crystal; symmetry; system; functional; result; lab value
Zn4Sr3Ge4; Immm, #71; -; r2SCAN meta-GGA; "energy above hull 64 meV/atom; cohesive energy 2.91 eV/atom; states at Fermi level 0.19 per eV per atom; unenhanced Sommerfeld coefficient 4.8 mJ/(mol K²); density 5.73 g/cm³"; -
MnVB4; P6/mmm, #191; -; r2SCAN meta-GGA; "energy above hull 24 meV/atom; cohesive energy 5.99 eV/atom; states at Fermi level 0.30 per eV per atom; unenhanced Sommerfeld coefficient 4.20 mJ/(mol K²); density 5.31 g/cm³"; -
Hf3ZrN; Pm-3m; -; r2SCAN meta-GGA; "lowest optical phonon at the zone centre (negative if imaginary) 109.5 cm⁻¹; mean linear thermal expansion coefficient at 300 K 6.314 10⁻⁶/K; mean Grüneisen parameter at 300 K 1.351; heat capacity at constant pressure at 300 K 116.25 J/(mol K); entropy at 298.15 K 168.90 J/(mol K)"; -
Hf2CrMn; Fm-3m; -3% uniaxial strain along [111], other dimensions held; PBEsol+DMFT; electronic heat capacity coefficient γ 39.172 mJ/(mol K²); -
LaY2ScO; P4/mmm; -; r2SCAN meta-GGA; "energy above hull 82 meV/atom; cohesive energy 5.02 eV/atom; states at Fermi level 0.87 per eV per atom; unenhanced Sommerfeld coefficient 10.25 mJ/(mol K²); density 5.11 g/cm³"; -
AlCu4Ni2; R3m, #160; -; PBEsol+DMFT; electronic heat capacity coefficient γ 12.082 mJ/(mol K²); -
Au3Mg; P63/mmc, #194; -; r2SCAN meta-GGA; "energy above hull 6 meV/atom; cohesive energy 3.40 eV/atom; states at Fermi level 0.26 per eV per atom; unenhanced Sommerfeld coefficient 2.48 mJ/(mol K²); density 14.76 g/cm³; formation energy with spin-orbit coupling -0.413 eV/atom"; -
SnZn2Mg8; C2/m, #12; -; r2SCAN meta-GGA; "energy above hull 55 meV/atom; cohesive energy 1.87 eV/atom; states at Fermi level 0.33 per eV per atom; unenhanced Sommerfeld coefficient 8.5 mJ/(mol K²); density 3.20 g/cm³; formation energy with spin-orbit coupling -0.061 eV/atom"; -
FeCo7Ir2; P-1; -; r2SCAN meta-GGA; "energy above hull 52 meV/atom; cohesive energy 5.20 eV/atom; states at Fermi level 0.66 per eV per atom; unenhanced Sommerfeld coefficient 15.5 mJ/(mol K²); density 11.93 g/cm³; formation energy with spin-orbit coupling 0.002 eV/atom"; -
ScCoAl; Amm2; -; r2SCAN meta-GGA; "energy above hull 37 meV/atom; cohesive energy 4.56 eV/atom; states at Fermi level 0.58 per eV per atom; unenhanced Sommerfeld coefficient 4.11 mJ/(mol K²); density 4.66 g/cm³"; -
FeB-type MnB; Pnma; -1.5% uniaxial strain along [010]; PBEsol+DMFT; electronic heat capacity coefficient γ 16.460 mJ/(mol K²); unstrained MnB (Pnma): Sommerfeld coefficient = 5.48 mJ/(mol K²)
Ta2Ti3C4; C2/m, #12; -; r2SCAN meta-GGA; "energy above hull 35 meV/atom; cohesive energy 7.60 eV/atom; states at Fermi level 0.28 per eV per atom; unenhanced Sommerfeld coefficient 5.94 mJ/(mol K²); density 8.84 g/cm³; formation energy with spin-orbit coupling -0.887 eV/atom"; -
SnGaCu2La; P4/nmm, #129; -; r2SCAN meta-GGA; "energy above hull 0.0 meV/atom; cohesive energy 4.07 eV/atom; states at Fermi level 0.39 per eV per atom; unenhanced Sommerfeld coefficient 4.65 mJ/(mol K²); density 7.60 g/cm³; formation energy with spin-orbit coupling -0.510 eV/atom"; -
Al2SrC2; P-3m1, #164; -; DFT (PBEsol); entropy at 298.15 K 85.75 J/(mol K); -
2H-Si; -; -; r2SCAN, quasi-harmonic to first order, at constant pressure, with the electrons' part, if any; heat capacity at constant pressure at 300 K by r2SCAN 19.8 J/(mol K); Si (diamond, Fd-3m): heat capacity = 19.789 J/(mol K) (298 K)
RuMg16La2; R3m, #160; -; r2SCAN meta-GGA; "energy above hull 64 meV/atom; cohesive energy 2.23 eV/atom; states at Fermi level 0.45 per eV per atom; unenhanced Sommerfeld coefficient 20.1 mJ/(mol K²); density 2.79 g/cm³"; -
Fe6MnCr; R-3m, #166; -; r2SCAN meta-GGA; "energy above hull 97 meV/atom; cohesive energy 4.24 eV/atom; states at Fermi level 0.78 per eV per atom; unenhanced Sommerfeld coefficient 14.72 mJ/(mol K²); density 7.58 g/cm³"; -
In2AgCuS4; I-4, #82; -; DFT (PBEsol); "mean Grüneisen parameter at 300 K 0.657; heat capacity at constant pressure at 300 K 184.56 J/(mol K); entropy at 298.15 K 282.56 J/(mol K)"; -
Au3RuLa4; Pmm2, #25; -; PBEsol+DMFT; electronic heat capacity coefficient γ 13.768 mJ/(mol K²); -
BiSr4O7; P21, #4; -; r2SCAN meta-GGA; "isochoric heat capacity (50 K) 61 J/(mol K); isochoric heat capacity (100 K) 140 J/(mol K); isochoric heat capacity (200 K) 223 J/(mol K); isochoric heat capacity (298 K) 258 J/(mol K); isochoric heat capacity (600 K) 287 J/(mol K); isochoric heat capacity (1000 K) 295 J/(mol K)"; -
Ba3SSe2; Immm, #71; -; DFT (PBEsol); "lowest optical phonon at the zone centre (negative if imaginary) 68.41 cm⁻¹; mean electronic relative permittivity 5.341; mean linear thermal expansion coefficient at 300 K 13.13 10⁻⁶/K; mean Grüneisen parameter at 300 K 1.398; heat capacity at constant pressure at 300 K 148.44 J/(mol K); entropy at 298.15 K 263.40 J/(mol K)"; -
SnIn2MgO6; R3, #146; -; r2SCAN meta-GGA; "vibrational entropy (50 K) 10 J/(mol K); vibrational entropy (100 K) 41 J/(mol K); vibrational entropy (200 K) 117 J/(mol K); vibrational entropy (298 K) 186 J/(mol K); vibrational entropy (600 K) 336 J/(mol K); vibrational entropy (1000 K) 458 J/(mol K)"; -
Sc10Ge3Bi3; P-62m, #189; -; r2SCAN meta-GGA; "energy above hull 55 meV/atom; cohesive energy 4.44 eV/atom; states at Fermi level 0.76 per eV per atom; unenhanced Sommerfeld coefficient 28.5 mJ/(mol K²); density 6.05 g/cm³; formation energy with spin-orbit coupling -0.752 eV/atom"; -
α-quartz GeO2; -; -; DFT (PBEsol); "lowest optical phonon at the zone centre (negative if imaginary) 120.0 cm⁻¹; thermal expansion coefficient across the c axis at 300 K 12.71 10⁻⁶/K; mean Grüneisen parameter at 300 K 0.449; heat capacity at constant pressure at 300 K 53.64 J/(mol K); entropy at 298.15 K 59.13 J/(mol K)"; "heat capacity = 52.1 J/(mol K) (hexagonal), standard entropy = 55 J/(mol K) (β, trigonal); GeO2 (phase not stated): linear thermal expansion coefficient = 6 10⁻⁶/K (in the basal plane, 300 K); GeO2 (rutile, P42/mnm): Grüneisen parameter = 1.166 (293 K, thermal, from Hill average bulk modulus, ultrasonic pulse)"
schiavinatoite (BNbO4); -; -; DFT (PBEsol); "lowest optical phonon at the zone centre (negative if imaginary) 142.8 cm⁻¹; mean linear thermal expansion coefficient at 300 K 3.081 10⁻⁶/K; thermal expansion coefficient across the c axis at 300 K 3.148 10⁻⁶/K; thermal expansion coefficient along the c axis at 300 K 2.947 10⁻⁶/K; mean Grüneisen parameter at 300 K 0.880; heat capacity at constant pressure at 300 K 90.42 J/(mol K)"; -
PbNi2Sc; Fm-3m, #225; -; PBEsol+DMFT; electronic heat capacity coefficient γ 6.940 mJ/(mol K²); -
ZnMnO3; R-3; -; r2SCAN+U; "vibrational entropy (50 K) 3.5 J/(mol K); vibrational entropy (100 K) 17.0 J/(mol K); vibrational entropy (200 K) 51.5 J/(mol K); vibrational entropy (298 K) 84.0 J/(mol K); vibrational entropy (600 K) 157.5 J/(mol K); vibrational entropy (1000 K) 218.0 J/(mol K)"; -
TaBiS4; C2/m, #12; -; r2SCAN+rVV10; "energy above hull 67 meV/atom; cohesive energy 4.61 eV/atom; states at Fermi level 0.06 per eV per atom; unenhanced Sommerfeld coefficient 0.90 mJ/(mol K²); density 6.09 g/cm³; formation energy with spin-orbit coupling -0.689 eV/atom"; -
body-centered cubic Mo; -; uniaxial [110] strain of -0.5%; PBEsol+DMFT; electronic heat capacity coefficient γ 1.511 mJ/(mol K²); unstrained Mo (Im-3m): Sommerfeld coefficient = 1.83 mJ/(mol K²)
Ni2Fe3SnP6O24; R3, #146; -; r2SCAN meta-GGA; "energy above hull 44 meV/atom; cohesive energy 5.21 eV/atom; states at Fermi level 0.16 per eV per atom; unenhanced Sommerfeld coefficient 14.0 mJ/(mol K²); density 3.74 g/cm³; formation energy with spin-orbit coupling -2.013 eV/atom"; -
IrRh2Hf3; P-3m1, #164; -; r2SCAN meta-GGA; "energy above hull 77 meV/atom; cohesive energy 7.11 eV/atom; states at Fermi level 0.82 per eV per atom; unenhanced Sommerfeld coefficient 11.58 mJ/(mol K²); density 14.93 g/cm³; formation energy with spin-orbit coupling -0.930 eV/atom"; -
SnRh2Y; I4/mmm, #139; -; r2SCAN meta-GGA; "energy above hull 0.0 meV/atom; cohesive energy 5.39 eV/atom; states at Fermi level 0.34 per eV per atom; unenhanced Sommerfeld coefficient 3.24 mJ/(mol K²); density 9.53 g/cm³; formation energy with spin-orbit coupling -0.817 eV/atom"; -